{"compound": "Ge6MgMn6", "space_group": "Immm", "method": "r2SCAN meta-GGA", "cell volume V (Z = 2) [Å³]": 389.0}
{"compound": "Na2Si5Zn", "space_group": "I-42d", "method": "r2SCAN+rVV10", "cell volume V [Å³]": 600.3, "number of formula units Z": 4}
{"compound": "GaHf4N2Zn", "space_group": "P-6m2", "method": "SevenNet-0 (machine-learned potential)", "cell volume V [Å³]": 125.6, "number of formula units Z": 1, "volume per atom [Å³]": 15.70}
{"compound": "CdInRh2", "space_group": "R-3m", "method": "r2SCAN meta-GGA", "cell volume V (hexagonal axes) [Å³]": 391.4, "number of formula units Z": 6}
{"compound": "CaSc2Ir3", "space_group": "P4/mmm", "method": "vdW-DF", "cell volume V (6 atoms) [Å³]": 110.5, "volume per atom [Å³]": 18.41}
{"compound": "LaLi2Pt3", "space_group": "P6/mmm", "method": "r2SCAN meta-GGA", "cell volume V [Å³]": 101.4, "number of atoms in the cell": 6}
{"compound": "Y2Zn17", "space_group": "R-3m", "method": "PET-OMat-S (machine-learned potential)", "cell volume V (hexagonal axes) [Å³]": 918.6, "number of atoms in the cell": 57}
{"compound": "rhombohedral DyFO", "method": "r2SCAN meta-GGA", "cell volume V (hexagonal axes) [Å³]": 239.1, "number of atoms in the cell": 18}
{"compound": "beta-Li3O4P", "space_group": "Pmn2_1", "method": "MACE-MPA-0+D3(BJ) (machine-learned potential)", "cell volume V (16 atoms) [Å³]": 155.6}
{"compound": "O4SnSr2", "space_group": "Cmce", "method": "DFT (PBEsol)", "cell volume V [Å³]": 413.2, "number of formula units Z": 4}
{"compound": "AlGa2In3P2Sb4", "space_group": "C2", "method": "PET-MAD-S 1.6 (machine-learned potential)", "cell volume V (Z = 2) [Å³]": 689.0, "volume per atom [Å³]": 28.71}
{"compound": "ClF2Na", "space_group": "P6_3/mmc", "method": "r2SCAN meta-GGA", "cell volume V [Å³]": 134.2, "number of atoms in the cell": 8}